Simulation summary

[DFT (r2SCAN)] Pb(OH)Br (Pnma): energy above the convex hull = 0.0 meV/atom, cohesion energy = 3.51 eV atom⁻¹, volumetric mass density = 6.55 g/cm³, heat of formation with spin-orbit effects included = -1.100 eV atom⁻¹; vs experimental value: density = 6.721 g/cm³ (rhombic (laurionite-type, bromolaurionite), single crystal, 292 K, printed as specific gravity)
[r²SCAN+U] Eu2FeVO6 (P21/c) (remark: One compound that might be among its lowest competing phases, EuFe5O7 (structure by analogy, space group Cmcm, with 26 atoms in its primitive cell), went uncalculated, so the energy above the hull may be too low): energy above the convex hull = 0.0 meV/atom
[r²SCAN+rVV10] Cs₂AgAmBr₆ (Fm-3m): energy above the convex hull = 5 meV/atom, cohesion energy = 3.31 eV atom⁻¹, volumetric mass density = 5.09 g/cm³, heat of formation with spin-orbit effects included = -1.694 eV atom⁻¹
[DFT (r2SCAN)] Pb₂YSbO₆ (Fm-3m): energy above the convex hull = 66 meV/atom, cohesion energy = 4.95 eV atom⁻¹, volumetric mass density = 8.28 g/cm³, heat of formation with spin-orbit effects included = -1.942 eV atom⁻¹
[r²SCAN+U] Ba₅Pu₂O₁₂ (P-1): energy above the convex hull = 87 meV/atom, volumetric mass density = 6.24 g/cm³
[r²SCAN+rVV10] C11H11CdN3O8 (P-1): energy above the convex hull = 261 meV/atom, cohesion energy = 4.87 eV atom⁻¹, volumetric mass density = 2.15 g/cm³
[r²SCAN+rVV10] C₁₅H₁₄N₂O₆ (P-1): energy above the convex hull = 288 meV/atom, cohesion energy = 5.01 eV atom⁻¹, volumetric mass density = 1.64 g/cm³
[r²SCAN+rVV10] C7H9NO2S (P1): energy above the convex hull = 191 meV/atom, cohesion energy = 4.68 eV atom⁻¹, volumetric mass density = 1.52 g/cm³
[r²SCAN+rVV10] BiIn2GaI6 (R3): energy above the convex hull = 97 meV/atom, cohesion energy = 2.38 eV atom⁻¹, volumetric mass density = 4.94 g/cm³, heat of formation with spin-orbit effects included = -0.382 eV atom⁻¹
[r²SCAN+U+rVV10] Mg₂NiBr₆ (C2/m): energy above the convex hull = 7 meV/atom, volumetric mass density = 4.23 g/cm³
[DFT (r2SCAN)] Zr₂FeNiSb₂ (R3m): energy above the convex hull = 0.0 meV/atom, cohesion energy = 4.98 eV atom⁻¹, volumetric mass density = 7.93 g/cm³, heat of formation with spin-orbit effects included = -0.676 eV atom⁻¹
[DFT (r2SCAN)] RhF₃ (Fd-3m): energy above the convex hull = 31 meV/atom, cohesion energy = 3.80 eV atom⁻¹, volumetric mass density = 3.92 g/cm³